First-principles data

Calculations on LiYVO4 (space group Pnma) with r²SCAN+U yield a conventional cell volume (Z = 4) of 358.4 Å³ and a volume per atom of 12.80 Å³. With DFT (PBEsol), we obtain for V5Cu (space group No. 65) a unit cell volume of 152.8 Å³ and a number of formula units Z of 2. Calculations on IrGe (space group No. 194) with LAK yield a unit-cell volume (Z = 2) of 66.65 Å³. With PET-OMat-S (machine-learned potential), we obtain for L12 AgPt3 (space group No. 221) a unit cell volume (4 atoms) of 63.92 Å³. With DFT (PBE), we obtain for L10 FeNi a unit-cell volume (2 atoms) of 22.75 Å³. Calculations on Mg30HgZnSe31 (space group Pm) with r²SCAN+rVV10 yield a unit cell volume of 1291 Å³ and a number of atoms in the cell of 63. With r2SCAN meta-GGA, we obtain for TlLuCl6 (space group No. 148) a unit-cell volume (hexagonal axes, 24 atoms) of 636.5 Å³ and a volume per atom of 26.52 Å³. Calculations on Sr3HfZr2O9 (space group No. 65) with DFT (PBE) yield a volume of the unit cell of 434.5 Å³ and a number of atoms in the cell of 30.